First-principles data

r2SCAN+rVV10 predicts that Ag3 Ba2 Bi4 Ca1 (space group P$\bar{4}$m2, no. 115) has a bulk modulus K of 46 GPa.

DFT-r2SCAN gives Ir1 O12 Sc6 (space group R$\bar{3}$, no. 148) an average spin moment m$_{s}$ per Ir site including the moments it induces of 3 μB.

DFT-r2SCAN gives Ca2Ru2Rh3B4 (space group Fmmm) an imaginary dielectric function ε$_{2}$ (interband only) at 3 eV of 10 and an imaginary dielectric function ε$_{2}$ (interband only) at 5 eV of 7.3.

r2SCAN with spin–orbit coupling gives n-type carriers in rhombohedral Sb$_{2}$Te$_{3}$ (space group R$\bar{3}$m, no. 166) (remark: The undoped crystal's own electrons and holes change the coefficient by 10 μV/K or more up to 10¹⁸ per cm³ at 300 K, up to 10¹⁹ at 600 K and up to 10²⁰ at 900 K, and the second set's often at heavier doping and lower temperature too. Those values, of which some even have their sign reversed, hang on the gap, and on giving electrons and holes the same relaxation time. r2SCAN usually makes a gap too narrow. HSE06 gives these bands a gap of 0.04 eV) a peak thermoelectric power factor per relaxation time at 300 K of 13 ×10¹⁰ W/(m K² s) and a peak thermoelectric power factor per relaxation time at 600 K of 47 ×10¹⁰ W/(m K² s).

HSE06 with spin–orbit coupling gives p-type carriers in Ag1 Cd2 Ga1 S4 (space group I$\bar{4}$2m, no. 121) a peak thermoelectric power factor per relaxation time at 300 K of 16 ×10¹⁰ W/(m K² s), a peak thermoelectric power factor per relaxation time at 600 K of 39 ×10¹⁰ W/(m K² s) and a peak thermoelectric power factor per relaxation time at 900 K of 53 ×10¹⁰ W/(m K² s).

r2SCAN+U predicts that Cu3 F12 Pb1 Rb4 (space group Im$\bar{3}$m, no. 229) has a Cu 3d orbital occupancy per atom of 9.1, a barycentre of the filled part of the Cu 3d band referenced to the valence band edge E$_{v}$ of -3.60 eV, a F 2p orbital occupancy per atom of 5.7 and a barycentre of the filled part of the F 2p band referenced to the valence band edge E$_{v}$ of -3.35 eV.

DFT-HSE06 predicts that a (010)-oriented Ag2 Ge1 S3 surface (space group Cc, no. 9) (terminated by S over GeS, from the bulk band edges) has a surface electron affinity of 4.53 eV.

DFT-r2SCAN gives F6 Ti1 Y1 (space group Fm$\bar{3}$m, no. 225) (ε$_{biax}$ = +1% in the (110) plane) (remark: doubtful: the cells may be in different spin or electronic states, so their differences needn't come from the stated change) a strain-induced change in total energy of -32.36 meV/atom and an avg. in-plane stress (+ = tension) of 0.704 GPa.

DFT-r2SCAN predicts that Cs1 H9 Na1 Re1 (space group Pnma, no. 62) has a calculated smallest direct gap including spin–orbit coupling (SOC) of 5.37 eV.

DFT-r2SCAN gives Co3 Ge2 Sc1 (space group C2/m, no. 12) a Bader volume averaged over Sc sites of 11.1 Å³, a Bader volume averaged over Co sites of 13.0 Å³ and a Bader volume averaged over Ge sites of 16.9 Å³.

DFT-r2SCAN predicts that Ga4 Ni1 Pd1 Sc2 (space group Amm2, no. 38) has an unscreened Drude ħω_p of 4.10 eV, a smallest principal value of unscreened ħω_p of 3.43 eV, a lowest plasmon energy of 14.39 eV, a −Re(ε)/Im(ε) at a wavelength of 633 nm of 0.05, a fraction of incident sunlight absorbed by an opaque specimen of 44 % and a visible light transmittance of a 10 nm film of 25 %.

DFT-r2SCAN predicts that BaCu4As2 (space group Cmmm) (-1.2% biaxial strain in the (100) plane) has a lowest optical-branch frequency at the BZ center (negative for an imaginary mode) of 28.68 1/cm.

DFT-r2SCAN predicts that La1 Mg2 Sb2 (space group P$\bar{3}$m1, no. 164) has an energy below which phonons contribute half of the electrical resistivity at 77 K of 7.0 meV.

DFT-r2SCAN predicts that Cs2 F6 Se1 (space group P$\bar{3}$m1, no. 164) has a formation enthalpy of -2.40 eV per atom.

Boltzmann equation in PET-MAD, on a structure that the potential relaxed and DFT didn't predicts that Cu1 Li5 Sb2 (space group P$\bar{4}$m2, no. 115) (temperature: 300) has a Tr(κ$_{L}$)/3 at 300 K (BTE, ML interatomic potential) of 1.25 W m-1 K-1, a MLIP-BTE lattice thermal conductivity κ$_{L}$ in the best-conducting direction at 300 K of 1.29 W m-1 K-1, a LTC in the most thermally resistive direction at 300 K from the phonon Boltzmann equation with MLIP force constants of 1.16 W m-1 K-1, a MLIP-based Boltzmann-transport lattice thermal conductivity anisotropy (highest/lowest direction) at 300 K of 1.11, an average lattice thermal conductivity without isotope scattering at 300 K from the Boltzmann transport equation with a machine-learned interatomic potential of 1.27 W m-1 K-1 and a mean frequency-normalised phonon linewidth at 300 K from MLIP-based Boltzmann transport of 6.25 %.

r2SCAN+U+rVV10 predicts that Cl7 Mn1 Rb3 (space group P4/mbm, no. 127) has an effective mass of conduction electrons within the a–b plane of 43 m0 and an electron effective mass along the c axis of 1.1 m0.

DFT-r2SCAN gives F6 Li1 Pa1 (space group R$\bar{3}$, no. 148) a Bader volume averaged over Li sites of 2.9 Å³, a Bader volume averaged over Pa sites of 15.7 Å³ and a Bader volume averaged over F sites of 15.7 Å³.

Eliashberg theory (on r2SCAN's linear response, with PBEsol's spin-orbit correction) gives HfZrN2 (space group P4/mmm) (spin-orbit: if heavy) an intrinsic coherence length ξ$_{0}$ (r²SCAN, SOC-corrected where applicable) of 57 nm, a r2SCAN pairing gap variation over the Fermi surface, with spin-orbit correction if any of 47 % and a λ⟨ω²⟩ (r2SCAN, with any SOC correction) of 1201 meV².

r2SCAN with spin–orbit coupling gives n-type carriers in keatite SiO$_{2}$ a Seebeck coefficient at 300 K and a carrier concentration of 1e+18 cm⁻³ of -411 μV/K, a Seebeck coefficient at 300 K and a carrier concentration of 1e+19 cm⁻³ of -219 μV/K and a Seebeck coefficient at 300 K and a carrier concentration of 1e+20 cm⁻³ of -71 μV/K.

r2SCAN+SOC gives K4 Li1 Na3 S2 Se2 (space group Fmm2, no. 42) an average volume per atom of 26.3 Å³ per atom.

r2SCAN+rVV10 gives Cs1 Cu1 S4 U1 (space group P2$_{1}$/m, no. 11) a main component V$_{zz}$ of the EFG tensor at Cs of 6.19 ×10²¹ V/m², an EFG asymmetry parameter η at the Cs site of 0.72, a size of the Cs NMR quadrupolar coupling C$_{Q}$ of 0.513 MHz, a maximum cesium nuclear quadrupole resonance (NQR) frequency of 0.104 MHz, a main component V$_{zz}$ of the EFG tensor at Cu of -4.49 ×10²¹ V/m² and an EFG asymmetry parameter η at the Cu site of 0.74.

r2SCAN+rVV10 gives Fm-3m ScSb(100) on Fm-3m LiI(100) (remark: this method failed a lab check: work of separation) an ideal work of separation of 0.683 J/m^2.

DFT-r2SCAN gives Al2 Ca1 F9 K1 (space group C222$_{1}$, no. 20) a calculated VBM–CBM gap of 8.35 eV.

DFT-r2SCAN gives B2 Co1 Fe4 P1 (space group I4/mcm, no. 140) a bulk modulus K of 193 GPa.